DFT-r2SCAN run on Pd2PtCu4 (Immm) finished: E_above_hull = 106 meV per atom, E_coh per atom = 4.24 eV atom⁻¹, total density of states (TDOS) at EF = 0.36 per eV per atom, unenhanced Sommerfeld coefficient γ = 6.02 mJ/(mol K²), density = 11.62 g cm⁻³, formation enthalpy with spin-orbit coupling = -0.032 eV atom⁻¹
r2SCAN+rVV10, quasi-harmonic to first order, at constant pressure, with the electrons' part, if any run on NaCl-type YS finished: Cp(300 K) from r2SCAN = 47.2 J/(mol K)
PBEsol+DMFT run on tetragonal Al3 Co1 Pd2(110) slab (P4/mmm, tetragonal), t_film = 8.2 Å finished: linear specific heat coefficient γ = 10.104 mJ/(mol K²)
PBEsol+DMFT run on cubic perovskite BaNbO3 (Pm-3m, cubic) finished: linear specific heat coefficient γ = 4.230 mJ/(mol K²)